PBEsol+DMFT gives the (10-10) surface of Ca6NiSb2 [P-62m] (7.1 Å film) a maximum dynamically screened moment of a d shell in the paramagnetic state of 0.033 Bohr magnetons, a highest instantaneous on-site magnetic moment of the d electrons of 0.868 Bohr magnetons and a mass enhancement factor of 1.025.

PBEsol+DMFT predicts that Pd2MnGa [Fm-3m] (lattice fixed to that of Co2MnGa) has a maximum dynamically screened moment of a d shell in the paramagnetic state of 3.481 Bohr magnetons and a highest instantaneous on-site magnetic moment of the d electrons of 3.632 Bohr magnetons.

PBEsol+DMFT predicts that Mn6PtPd [Fm-3m] has a maximum dynamically screened moment of a d shell in the paramagnetic state of 1.530 Bohr magnetons, a highest instantaneous on-site magnetic moment of the d electrons of 2.529 Bohr magnetons and a mass enhancement factor of 3.292.

PBEsol+DMFT gives Co2PtNi [Amm2] (-3% biaxial strain in the (100) plane) a maximum dynamically screened moment of a d shell in the paramagnetic state of 0.968 Bohr magnetons, a highest instantaneous on-site magnetic moment of the d electrons of 1.667 Bohr magnetons and a mass enhancement factor of 2.201.